Computed values

Task: estimate the OFR2 result for skutterudite cobalt triarsenide (space group Im$\bar{3}$, No. 204).
Answer: volume of the unit cell (Z = 8) 544.3 Å³

Q: What does DFT-PBE give for MnFe2Co3 (space group P4/mmm)?
A: The volume of the unit cell is 65.55 Å³ and the number of atoms in the cell is 6.

Q: What does revPBE+D3 give for EuPd2Si2 (space group I4/mmm)?
A: The volume of the unit cell is 169.4 Å³ and the number of atoms in the cell is 10.

Task: estimate the DFT (r2SCAN) result for Al$_{2}$NbN$_{4}$H$_{2}$ (space group P6$_{3}$/mmc, No. 194).
Answer: volume of the unit cell (Z = 2) 178.7 Å³

Task: estimate the DFT (r2SCAN) result for SrCaF$_{4}$ (space group Cmcm, No. 63).
Answer: volume of the unit cell 426.4 Å³, number of formula units Z 4 and volume per atom 17.77 Å³

Q: What does PW91 give for ordered Sn$_{0.5}$Si$_{0.5}$O$_{2}$ (space group Cmmm, No. 65)?
A: The volume of the unit cell is 122.1 Å³ and the number of atoms in the cell is 12.

Q: What does hybrid DFT (HSE06) give for Ca2Pt2Cd (space group C2/m)?
A: The volume of the unit cell (Z = 2) is 225.7 Å³.

Task: estimate the DFT (r2SCAN) result for Mg4GaIn5 (space group P4/mmm).
Answer: volume of the unit cell 225.1 Å³, number of formula units Z 1 and volume per atom 22.51 Å³

Q: What does DFT (r2SCAN) give for IrZn$_{16}$Sn$_{15}$As$_{24}$N$_{8}$ (space group P1, No. 1)?
A: The volume of the unit cell is 1374 Å³, the number of atoms in the cell is 64 and the volume per atom is 21.47 Å³.

Q: What does SevenNet-l3i5 (machine-learned potential) give for Hf2N2O (space group I4/mmm)?
A: The volume of the unit cell is 174.5 Å³ and the number of formula units Z is 2.

Task: estimate the Stillinger-Weber (force field) result for ordered HgS$_{0.5}$Se$_{0.25}$Te$_{0.25}$ (space group R3m, No. 160).
Answer: volume of the unit cell (hexagonal axes, 24 atoms) 665.5 Å³

Q: What does DFT-PBEsol give for niobium subnitride (space group P4$_{2}$/mnm, No. 136)?
A: The volume of the unit cell is 80.48 Å³ and the number of formula units Z is 2.

Task: estimate the LDA+U result for CaCdC$_{2}$O$_{6}$ (space group R$\bar{3}$, No. 148).
Answer: volume of the unit cell (hexagonal axes, Z = 3) 338.3 Å³

Task: estimate the r2SCAN+rVV10 result for CsK$_{2}$InCl$_{4}$ (space group P2/m, No. 10).
Answer: volume of the unit cell (Z = 1) 266.2 Å³

Q: What does rev-vdW-DF2 give for HfSn2S4Se2 (space group P-3m1)?
A: The volume of the unit cell (9 atoms) is 215.7 Å³.

Task: estimate the DFT (r2SCAN) result for PuBe13 (space group Fm-3c).
Answer: volume of the unit cell (112 atoms) 1072 Å³ and volume per atom 9.570 Å³

Task: estimate the DFT (r2SCAN) result for Ga$_{5}$Al$_{2}$N$_{5}$Sb$_{2}$ (space group R3m, No. 160).
Answer: volume of the unit cell (hexagonal axes, Z = 3) 653.8 Å³

Q: What does DFT (r2SCAN) give for wurtzite zinc monosulfide?
A: The volume of the unit cell (Z = 2) is 78.29 Å³.

Q: What does optB86b-vdW give for Na$_{6}$Nb$_{5}$MoOF$_{35}$ (space group P1, No. 1)?
A: The volume of the unit cell (48 atoms) is 693.1 Å³.

Task: estimate the DFT (r2SCAN) result for MoSiC$_{2}$ (space group R3m, No. 160).
Answer: volume of the unit cell (hexagonal axes, 12 atoms) 139.3 Å³

Q: What does hybrid DFT (HSE06) give for AgCd$_{2}$AlS$_{4}$ (space group I$\bar{4}$2m, No. 121)?
A: The volume of the unit cell is 374.7 Å³ and the number of atoms in the cell is 16.

Q: What does DFT-PBEsol give for Sn$_{5}$Ge$_{4}$C (space group R3m, No. 160)?
A: The volume of the unit cell (hexagonal axes) is 777.5 Å³ and the number of formula units Z is 3.

Task: estimate the PET-OMat-S (machine-learned potential) result for ScTiAl4 (space group F-43m).
Answer: volume of the unit cell 411.7 Å³ and number of formula units Z 4

Q: What does vdW-DF-cx give for CeCoIn$_{5}$ (space group P4/mmm, No. 123)?
A: The volume of the unit cell is 155.4 Å³ and the number of atoms in the cell is 7.